DFT (r2SCAN) run on YTa2Ru2 in No. 139 finished: EFG V_zz (Y) = 2.41 ×10²¹ V/m², asymmetry parameter of the electric field gradient at Y = 0.00, EFG V_zz (Ta) = 22.8 ×10²¹ V/m², asymmetry parameter of the electric field gradient at Ta = 0.00, Ta quadrupolar coupling magnitude = 1749 MHz, position of the highest-frequency peak in the tantalum NQR spectrum = 375 MHz